DFT results

Task: estimate the r2SCAN+rVV10 result for Fm-3m MgSe(100) on P63/mmc WSe2(0001).
Answer: work of separation 0.305 J/m², shortest distance across 3.64 Å and interface dipole -0.134 eV

Task: estimate the HSEsol result for Mo4 Nb3 Ni1 (P4/mmm).
Answer: lowest optical phonon at the zone centre (negative if imaginary) 63.35 cm⁻¹

Task: estimate the r2SCAN result for Ti2V2In (I4/mmm).
Answer: resistivity times mean free path along worst axis 410 ×10⁻¹⁶ Ω m²

Q: What does Boltzmann equation in r2SCAN give for CuGeAsSe (R3m) (remark: without scattering by electrons; metallic, and in good metals electrons carry most of the heat; the lattice part leaves out scattering by electrons, so may be too high)?
A: The ratio of the best direction's lattice thermal conductivity to the worst's at 300 K by the Boltzmann equation in r2SCAN is 1.24, the lattice thermal conductivity in its worst direction at 300 K by the Boltzmann equation in r2SCAN is 12.38 W/(m K) and the mean lattice thermal conductivity at 300 K by the Boltzmann equation in r2SCAN is 14.36 W/(m K).

Q: What does r2SCAN give for Cu1 Ni1 Zn1 (Imm2)?
A: The electrons per atom (filled shells, Ni 3d) is 9.0, the band centre from the Fermi level (filled shells, Ni 3d) is -1.51 eV, the electrons per atom (filled shells, Cu 3d) is 9.8, the band centre from the Fermi level (filled shells, Cu 3d) is -3.17 eV, the electrons per atom (filled shells, Zn 3d) is 10 and the band centre from the Fermi level (filled shells, Zn 3d) is -7.55 eV.

Task: estimate the r2SCAN result for MgAu2Ga (P63/mmc).
Answer: resistivity at 300 K 9 μΩ cm

Task: estimate the HSE06 result for Ce1 K1 O6 V1 W1 (Cm).
Answer: theoretical band gap 1.2 eV

Q: What does r2SCAN give for F4 Zr1 (C2/c)?
A: The elastic constant (C44) is 100 GPa, the elastic constant (C55) is 81.7 GPa, the elastic constant (C66) is 85.3 GPa, the elastic constant (C15) is -30.4 GPa, the elastic constant (C25) is -7.4 GPa and the elastic constant (C35) is -24.4 GPa.

Q: What does r2SCAN+rVV10 give for LaY2ScAs4 (P2/m)?
A: The reflectance (450 nm) is 37 %, the reflectance (550 nm) is 37 %, the reflectance (633 nm) is 37 % and the reflectance (650 nm) is 38 %.

Task: estimate the r2SCAN result for Rh3Pd2Pt4 (C2/m).
Answer: field gradient Vzz (Pd) -0.35 ×10²¹ V/m², quadrupole coupling size (Pd) 5.53 MHz and highest NQR line (Pd) 1.66 MHz

Task: estimate the r2SCAN result for NaCa3PtO6 (R-3c).
Answer: states at Fermi level with spin-orbit coupling 0.33 per eV per atom and cohesive energy with spin-orbit coupling 4.95 eV/atom

Task: estimate the r2SCAN result for Cu3 Mg1 Zr2 (P-3m1).
Answer: field gradient Vzz (Mg) 0.22 ×10²¹ V/m², field gradient's asymmetry (Mg) 0.00, quadrupole coupling size (Mg) 1.07 MHz and highest NQR line (Mg) 0.320 MHz

Task: estimate the r2SCAN+rVV10 result for C15H9F5N2O2SSe (P-1).
Answer: mean Bader basin volume (F) 14.2 Å³

Task: estimate the r2SCAN+rVV10 result for B1 H1 N1 (Cm).
Answer: volume 9 Å³ per atom

Q: What does vdW-DF2 give for Sr2MgN6C6O6 (R-3)?
A: The energy of formation is -1.4 eV per atom.

Q: What does r2SCAN give for NiZn2 (Cmcm)?
A: The field gradient Vzz (Ni) is 1.22 ×10²¹ V/m², the field gradient's asymmetry (Ni) is 0.29, the quadrupole coupling size (Ni) is 4.77 MHz and the highest NQR line (Ni) is 2.42 MHz.

Q: What does r2SCAN+rVV10 give for Er7 I12 Ir1 (R-3)?
A: The bulk over shear modulus is 1.50, the longitudinal sound speed is 2.54 km/s, the transverse sound speed is 1.51 km/s, the mean sound speed is 1.67 km/s, the Debye temperature is 151 K and the minimum lattice thermal conductivity is 0.28 W/(m K).

Task: estimate the r2SCAN+rVV10 result for cubic CaS(100)/tetragonal NdSF(001).
Answer: work of separation 1.10 J/m², shortest distance across 2.71 Å and interface dipole -1.55 eV

Task: estimate the PET-OMat-S (machine-learned potential) result for As1 Ca2 P1 Pb1 Sn1 (P4mm) ((001) in-plane biaxial strain of +3%).
Answer: volume 29 Å³ per atom

Q: What does r2SCAN+rVV10 give for Ge1 Mo1 P6 Si1 (P1)?
A: The density is 4.13 g/cm³, the energy above competing phases is 96 meV/atom and the cohesive energy is 4.21 eV/atom.

Q: What does r2SCAN give for Ag5 Ca1 O6 Sb1 (P-31c)?
A: The static permittivity is 11.

Q: What does GAM give for ordered In0.6Al0.4P0.2Sb0.8 (R3m)?
A: The energy of formation is 0.1 eV per atom.

Task: estimate the r2SCAN result for B2 IrAl (Pm-3m).
Answer: mean linear thermal expansion (1000 K) 8.6 ppm/K and mean linear thermal expansion (1300 K) 8.7 ppm/K

Q: What does r2SCAN with HSE06 band edges give for O vacancy in Cu2HgO4 (I41/a) (remark: further charges may be stable)?
A: The transition level above valence band (+2/+1) is 0.51 eV, the transition level below conduction band (+2/+1) is 1.09 eV, the transition level above valence band (+1/0) is 1.45 eV and the transition level below conduction band (+1/0) is 0.16 eV.

Q: What does r2SCAN+rVV10 give for CeAgIBr4 (C2/m)?
A: The nearest neighbours (Ce–Br) is 2.70 Å, the nearest neighbours (Ag–Br) is 2.73 Å and the nearest neighbours (Ce–I) is 3.10 Å.

Q: What does LDA give for B1 La1 Ni1 Rh2 (P4/mmm)?
A: The density of states within about 0.2 eV of the Fermi level is 0.172 states/eV per atom.

Task: estimate the r2SCAN result for Na4 O4 Pb1 (P-1).
Answer: isochoric specific heat at 298 K 0.533 J/(g K)

Q: What does r2SCAN+U give for Ba1 Ni1 O6 Te1 (P312)?
A: The mean longitudinal polar phonon is 41 meV.

Q: What does HSE06 give for the Sc2 Te3(011) surface (Immm) (outermost layer Te, subsurface Sc, Te and Sc, from the bulk band edges)?
A: The surface ionization energy is 5.2 eV.

Q: What does r2SCAN give for Li2 Sn1 Zn1 (Fm-3m)?
A: The mean Bader basin volume (Li) is 3.5 Å³, the mean Bader basin volume (Zn) is 23.4 Å³ and the mean Bader basin volume (Sn) is 36.5 Å³.

Task: estimate the r2SCAN result for La3 O6 Y1 (Ia-3).
Answer: highest polar longitudinal frequency 551 cm-1

Task: estimate the r2SCAN+rVV10 result for the (101) surface of SbAsS3 (P21/c).
Answer: surface energy 0.2 J/m²